| Compound | Symmetry | Method | Remark | Total magnetic moment [μB per formula unit] |
|---|---|---|---|---|
| Y3Mn4ZnAl | C2/m | r2SCAN+rVV10 | - | 6.64 |
| Sr3Ag2Hg2P4 | P-3m1 | r2SCAN+rVV10 | - | 0.00 |
| ZrCuSiAs-type LaMnAsO | P4/nmm | DFT (r2SCAN) | - | 0.00 |
| MgV<sub>5</sub>O<sub>12</sub> | C2 | hybrid DFT (HSE06) | another spin order may be lower | 3.00 |
| Lu<sub>2</sub>Mg<sub>3</sub>Pd<sub>5</sub> | R-3m | DFT (r2SCAN) | - | 0.00 |
| SrYbGa<sub>4</sub>H<sub>4</sub> | P-3m1 | DFT (r2SCAN) | - | 0.00 |
| Cu<sub>4</sub>Ga<sub>2</sub>O<sub>7</sub> | P6<sub>3</sub>/mmc | PBE+U | another spin order may be lower | 3.95 |
| K2NiF4-type K<sub>2</sub>MnF<sub>4</sub> | - | AM05 | other calculations of this phase find no net moment | 5.00 |
| BaMn<sub>2</sub>PAs | I4mm | TM | other calculations of this phase find no net moment | 3.25 |
| RbCuCrF<sub>6</sub> | C2 | r2SCAN+U | - | 0.00 |
| GeMn₂SiY | I4mm | PBEsol+SOC | other calculations of this phase find no net moment | 3.55 |
| In3Cr2NiO6 | C2/m | vdW-DF-cx+U | not the ground state | 7.25 |
| NaPuWO4(SeO4) | I-4 | r2SCAN+U | - | 5.00 |
| Rb<sub>3</sub>Pd<sub>2</sub>O<sub>6</sub> | R-3 | DFT (r2SCAN) | - | 1.00 |
| BaMnAs<sub>2</sub>O<sub>8</sub> | C2/m | DFT (r2SCAN) | other calculations of this phase find no net moment | 3.0 |
| CsLiO | P21/c | r2SCAN+rVV10 | - | 0.00 |
| BaCuAl<sub>2</sub> | R3m | DFT (r2SCAN) | - | 0.34 |
| InAlCl<sub>6</sub> | C2 | r2SCAN+rVV10 | - | 0.00 |
| TlCu5O3 | P-3m1 | r2SCAN+U+rVV10 | - | 0.00 |
| MgCrC<sub>2</sub>O<sub>6</sub> | P-1 | r2SCAN+U+rVV10 | - | 0.00 |
| Y<sub>4</sub>PtAg<sub>3</sub> | Im-3m | DFT (PBEsol) | - | 0.00 |
| Pb<sub>3</sub>Zr<sub>2</sub>TiO<sub>9</sub> | P3m1 | DFT (r2SCAN) | - | 0.00 |
| BaYSi<sub>2</sub> | Cmcm | DFT (r2SCAN) | - | 0.00 |
| AgC<sub>4</sub>N<sub>3</sub> | P2<sub>1</sub>/m | r2SCAN+D4 | - | 0.00 |
| Sc<sub>2</sub>CoCuSn<sub>2</sub> | P3m1 | r2SCAN+rVV10 | - | 0.00 |
| LiCa2CeSeS3 | Cmcm | DFT (r2SCAN) | the magnetic order is undecided | 0.00 |
| B19 TiAu | - | OFR2 | other calculations of this phase find no net moment | 0.95 |
| VMn<sub>3</sub> | Immm | DFT (r2SCAN) | the magnetic order is undecided | 0.00 |
| CoNi<sub>3</sub>Al<sub>2</sub> | Cm | DFT (PBEsol) | another spin order may be lower | 1.03 |
| MnZnGa | I4mm | DFT (r2SCAN) | - | 0.00 |
| MnLi3Zn4 | P4/mmm | DFT (PBEsol) | another spin order may be lower | 2.65 |
| Ru2MnGe | Fm-3m | BLYP | in its own antiferromagnetic order | 0.00 |